Calculated properties

When BaMg5Al2 (space group Immm) is calculated with G0W0 from r²SCAN, the τ_e at 2 eV (G₀W₀) is 7.5 fs, the electron λ_inel (2 eV, G₀W₀) is 4.3 nm, the electron λ_inel (5 eV, G₀W₀) is 1.0 nm, the inelastic lifetime τ of 2 eV holes in the G0W0 approximation is 3.5 fs and the hole IMFP at 2 eV (G0W0) is 2.2 nm.